| crystal | space group | method | hydrostatic bulk modulus [GPa] |
|---|---|---|---|
| CuHgSI | Pna21 | r²SCAN+rVV10 | 40.4 |
| ZrPt$_{5}$Zn$_{4}$ | #123 | r2SCAN | 186 |